formula & space group & system & functional & result \\
\hline
Y$_3$Ge$_7$ & Cmmm, no. 65 & - & r2SCAN & stiffness matrix element C$_{11}$ 143 GPa; stiffness matrix element C$_{12}$ 58.6 GPa; stiffness matrix element C$_{13}$ 54.2 GPa; stiffness matrix element C$_{22}$ 96.8 GPa; stiffness matrix element C$_{23}$ 63.3 GPa; stiffness matrix element C$_{33}$ 124 GPa \\
Y3Mn2Ga9 & Immm & - & r2SCAN & maximum spin moment within an atomic sphere 3.49 Bohr magnetons \\
ML h-BN/TiS$_2$ interface & - & - & r2SCAN+rVV10 & unrelaxed separation energy per unit area 0.274 J/m2; vertical separation d$_z$ at the interface 3.339 angstrom; contact work function 5.987 eV; VL shift on addition of the two-dimensional layer -0.222 eV \\
YAgSi & Pnma, no. 62 & - & r2SCAN & ε$_2$ at 3 eV excluding the intraband (Drude) term 13; ε$_2$ at 5 eV excluding the intraband (Drude) term 7.7 \\
K2Mn3Cl8 & C2/m & - & r2SCAN+U+rVV10 & RMS atomic displacement (Cl, a axis, 298 K) 0.153 angstrom; root mean square displacement (RMSD) of Cl along the crystallographic b axis at 298 K 0.150 angstrom; root-mean-square displacement of chlorine along the c axis at 298 K 0.150 angstrom \\
BaAg$_2$SnSe$_2$S$_2$ & C2, no. 5 & - & HSE06 with spin–orbit coupling & conductivity-to-relaxation-time ratio (undoped, most conductive direction, 600 K) 5.6e-05 ×10¹⁸ per Ω m s; conductivity-to-relaxation-time ratio (undoped, most conductive direction, 900 K) 0.0039 ×10¹⁸ per Ω m s; intrinsic conductivity per relaxation time σ/τ at 600 K along the second most conductive axis 4.4e-05 ×10¹⁸ per Ω m s; intrinsic conductivity per relaxation time σ/τ at 900 K along the second most conductive axis 0.0031 ×10¹⁸ per Ω m s; undoped σ/τ along the least conducting axis at 600 K 2.5e-05 ×10¹⁸ per Ω m s; undoped σ/τ along the least conducting axis at 900 K 0.0018 ×10¹⁸ per Ω m s \\
BaSrSi$_2$N$_4$ & Pbcm, no. 57 & - & HSE06 & calculated minimum vertical gap between the valence and conduction bands 4.05 eV \\
Nb$_{10}$Ge$_6$P & P$\bar{3}$1m, no. 162 & - & r2SCAN & E$_{form}$ -0.63 eV/atom \\
ScHfSb & P4/nmm & (101) surface, ending in Sb over Hf & r2SCAN & surface formation energy 1.58 J/m2 \\
Ti$_5$Ni$_2$Ge & I4/mcm, no. 140 & - & r2SCAN & Ge 4p PDOS per atom integrated over occupied states 3.4; E$_F$-referenced center of mass of the occupied Ge 4p partial DOS -3.08 eV \\
TiTaMo & P3m1, no. 156 & - & r2SCAN & worst-axis resistivity scaling figure of merit ρ$_0$ × λ 11.1 ×10⁻¹⁶ Ω m² \\
silver tantalate (AgTaO$_3$) & R$\bar{3}$, no. 148 & - & HSE06 & calculated minimum vertical gap between the valence and conduction bands 4.01 eV; calculated electronic band gap E$_g$ with SOC included 3.91 eV \\